{"formula": "Mn₂Ti₄Ge₅", "sg": "Ibam, #72", "xc": "r2SCAN", "magnetic moment [μB/formula unit]": 0.00}
{"formula": "ZrHfMgCN₂", "sg": "P3m1, #156", "xc": "r2SCAN", "magnetic moment [μB per formula unit]": 0.00}
{"formula": "MnFr₂Cl₆", "sg": "Fm3̄m, #225", "xc": "MGGAC", "remark": "other calculations of this phase find no net moment", "magnetic moment [μB per formula unit]": 3.00}
{"formula": "Zn₃CuLa₄", "sg": "P4/mmm, #123", "xc": "r2SCAN", "magnetic moment [μB/formula unit]": 0.00}